Simulation summary

crystal & space group & method & ρλ product along the least favorable axis [×10⁻¹⁶ Ω m²] \\
\hline
AlPd$_{2}$Pr & Pnma & r²SCAN & 25.5 \\